First-principles data

With r2SCAN+rVV10, we obtain for Pm-3m HoRh(110) on Amm2 BaTiO3(010) a shortest interfacial contact distance of 2.20 Å and an interface dipole (ID) of 0.20 eV.

With r2SCAN+rVV10, we obtain for Fd-3m YRh2(100) on I-42d SiO2(100) a shortest interfacial contact distance of 2.17 Å.

With r2SCAN+rVV10, we obtain for the YMg(111)/SrMg₂N₂(0001) interface a shortest interfacial contact distance of 2.23 Å and an interface dipole (ID) of 0.78 eV.

With r2SCAN+rVV10, we obtain for the lithium selenide (110)/trigonal silica(011̄1) interface a shortest interfacial contact distance of 1.79 Å.

With r2SCAN+rVV10, we obtain for Im-3m Li(100) on P63mc KSnAs(10-10) a shortest interfacial contact distance of 2.55 Å and an interface dipole (ID) of 0.49 eV.

Calculations on the copper monotelluride (001)/tantalum phosphide (001) interface with r2SCAN+rVV10 yield a shortest interfacial contact distance of 2.81 Å and a ΔΦ (CuTe relative to TaP) of 0.133 eV.

With r2SCAN+rVV10, we obtain for the β-W(100)/terbium nitride (100) interface a shortest interfacial contact distance of 2.01 Å and an interface dipole (ID) of 2.47 eV.

With r2SCAN+rVV10, we obtain for the titanium nitride (100)/silicon(100) interface a shortest interfacial contact distance of 1.84 Å and an interface dipole (ID) of -1.95 eV.